DFT results

* HfNb2S3 (space group P-62m, No. 189), partner: Al(001): r2SCAN work of adhesion Wad on Al(001) (r2SCAN) 1.83 J/m^2, r2SCAN wetting ratio with Al(001) 0.85
* Cs2NaRhH6 (space group P-3m1, No. 164): r2SCAN H NQCC (absolute value) 0.067 MHz, highest H NQR frequency 0.053 MHz
* barium chloride hydroxide (Ba(OH)Cl) (space group Pnma, No. 62), conduction electrons: r²SCAN with spin–orbit coupling Seebeck coefficient at 600 K and a carrier concentration of 1e+18 cm⁻³ -515 μV K⁻¹, Seebeck coefficient at 600 K and a carrier concentration of 1e+19 cm⁻³ -319 μV K⁻¹, Seebeck coefficient at 600 K and a carrier concentration of 1e+20 cm⁻³ -141 μV K⁻¹, Seebeck coefficient at 600 K and a carrier concentration of 1e+21 cm⁻³ -76 μV K⁻¹
* Au4TeSe5 (space group I4/m, No. 87): MACE-MPA-0 (machine-learned potential) Hill-averaged shear modulus GH 24.17 GPa, polycrystalline Young's modulus (Hill) 66.07 GPa, C11 131.9 GPa, C12 65.14 GPa, C13 53.94 GPa, C33 134.7 GPa
* La2YAs2 (space group P4/mbm, No. 127): r²SCAN+rVV10 total magnetic moment per atom 0.12 μB/atom
* NbCo2Zn (space group P4/mmm): r2SCAN unscreened intraband plasma energy 3.43 eV, energy of the lowest plasmon mode 14.31 eV, opaque-surface solar absorptance α_sol 44 %, fraction of daylight transmitted by a 10-nm-thick film 19 %, mean imaginary dielectric constant ε₂ due to interband transitions at wavelengths of 800 to 2500 nm 35
* Ba2Sn (space group Pnma, No. 62): r²SCAN with spin–orbit coupling (remark: The undoped crystal's own electrons and holes change the coefficient by 10 μV/K or more up to 10¹⁹ per cm³ at 600 K and up to 10²⁰ at 900 K, and the second set's often at heavier doping and lower temperature too. Those values, of which some even have their sign reversed, hang on the gap, and on giving electrons and holes the same relaxation time. r2SCAN usually makes a gap too narrow. HSE06 gives these bands a gap of 0.38 eV) undoped c-axis Seebeck coefficient at 300 K -94 μV K⁻¹, undoped c-axis Seebeck coefficient at 600 K -108 μV K⁻¹
* MgPb3Se2Te2 (space group Cmm2, No. 35): PET-MAD-S 1.6 (machine-learned potential) mean atomic volume 31.8 Å³/atom
* KGaGeTe3 (space group Cmcm, No. 63): r²SCAN+rVV10 occupation n_3p per K atom 6.0, mean energy of the filled potassium 3p states measured from the Fermi level -14.68 eV, occupation n_4s per Ga atom 1.2, mean energy of the filled gallium 4s states measured from the Fermi level -7.32 eV, occupation n_4p per Ga atom 1.9, occupation n_4s per Ge atom 1.9
* LaMgAuP2 (space group P3m1, No. 156), free holes: HSE06 with spin–orbit coupling Seebeck coefficient at 900 K and a carrier concentration of 1e+18 cm⁻³ 336 μV K⁻¹, Seebeck coefficient at 900 K and a carrier concentration of 1e+19 cm⁻³ 386 μV K⁻¹, Seebeck coefficient at 900 K and a carrier concentration of 1e+20 cm⁻³ 203 μV K⁻¹, Seebeck coefficient at 900 K and a carrier concentration of 1e+21 cm⁻³ 73 μV K⁻¹
* Na2MnSnS4 (space group C2): r²SCAN+rVV10 mean Bader charge on sodium atoms 0.87 e, mean Bader charge on manganese atoms 1.23 e, mean Bader charge on tin atoms 1.60 e, mean Bader charge on sulfur atoms -1.14 e
* MgSn3O4 (space group Cmcm, No. 63): rev-vdW-DF2 DOS near EF (about ±0.4 eV) 0.163 states/eV per atom
* KRhF4 (space group P21/c): HSE06 calculated min. direct gap 3.15 eV, calculated Eg (with SOC) 3.09 eV
* Li3BiZn2O6 (space group C2/m, No. 12): r2SCAN b-axis hole effective mass 2.4 mₑ, effective mass of holes at an angle of 15° to [101] 2.9 mₑ, effective mass of holes at an angle of 14° to [10−1] 4.8 mₑ
* Sr4BiTe2Br (space group I4/mmm, No. 139): r²SCAN+rVV10 mean atomic volume 36.8 Å³/atom
* LaScNi2Sn2 (space group P-3m1, No. 164): r2SCAN tin electric field gradient (Vzz) 10.2 ×10²¹ V/m², asymmetry parameter η of the Sn EFG tensor 0.00
* AlPSeS2 (space group C2/m, No. 12): MN15 (remark: doubtful: it includes the strain energy of another functional's geometry) enthalpy of mixing ΔH_mix from the C2/m end members AlPSe3 and AlPS3 37.45 meV/atom
* Fe2As3P (space group Pm, No. 6): r2SCAN formation energy -0.19 eV per atom
* GdBiV2O8 (space group I-4m2), (100) surface: r²SCAN+U cation-site H2O adsorption energy -0.86 eV, cation-site NH3 adsorption energy -1.00 eV, cation-site adsorption energy of H2O relative to that of NH3 0.13 eV
* MgIn4Ga (space group Pmmm): r2SCAN plasma frequency 7.95 eV, root-mean-square Fermi velocity 12.4 ×10⁵ m/s, bulk resistivity × electron mean free path 10.1 ×10⁻¹⁶ Ω m², min. plasma freq. 6.99 eV, Drude plasma energy (maximum over directions) 9.12 eV, product of resistivity and electron mean free path along the most favourable axis 8.14 ×10⁻¹⁶ Ω m²
* SrNb8O14 (space group Pbam, No. 55): Meep, on r²SCAN with the gap of HSE06 365 nm extinction ratio as a wire-grid polarizer 17.4 dB, wire-grid polarizer transmittance at 365 nm 71 %
* C3Si2 (space group Imm2): GFN1-xTB (tight binding) (remark: without LO-TO splitting) highest-frequency Γ mode without LO–TO splitting 982 cm⁻¹
* La3Mg2Pd4 (space group C2/m, No. 12): r2SCAN mean atomic volume 23.5 Å³/atom
* RhPdAl (space group I4mm): r2SCAN mean atomic volume 13.9 Å³/atom
* HfTiSi (space group I4/mmm): HSE06 calculated bandgap energy 0.00 eV
* LiNpO2(AsO4) (space group P-1, No. 2): r2SCAN formation energy -2.30 eV per atom
* BaSeI (space group Immm): PBEsol formation energy -1.71 eV per atom
* Mg2InAl3O8 (space group C2/m, No. 12), Co substitutional on Al (4-fold site), 1/6 substitution: r2SCAN net magnetic moment of the simulation cell (spin only) 4 μB, maximum atom-resolved spin moment 3.007 μB
* ScHf3Mn8 (space group Cm, No. 8): r2SCAN magnetic polarization J 0.28 T, spin polarization ratio at the Fermi level 19 %
* germanium(IV) selenide (GeSe2) (space group Ibam, No. 72): r²SCAN with spin–orbit coupling (remark: The undoped crystal's own electrons and holes change the coefficient by 10 μV/K or more up to 10¹⁸ per cm³ at 900 K, and the second set's often at heavier doping and lower temperature too. Those values hang on the gap, and on giving electrons and holes the same relaxation time. r2SCAN usually makes a gap too narrow. HSE06 gives these bands a gap of 1.71 eV) thermopower S (undoped, a direction, 600 K) -381 μV K⁻¹, thermopower S (undoped, a direction, 900 K) -292 μV K⁻¹, intrinsic b-axis thermopower at 600 K -578 μV K⁻¹, intrinsic b-axis thermopower at 900 K -469 μV K⁻¹, undoped c-axis Seebeck coefficient at 600 K -499 μV K⁻¹, undoped c-axis Seebeck coefficient at 900 K -359 μV K⁻¹
* ScInTe3 (space group Cmc21): r²SCAN and r²SCAN+rVV10 static dielectric constant 15.0
* Ca5Ga5Sn (space group P-6m2, No. 187): r2SCAN density of states at the Fermi level 0.35 per eV per atom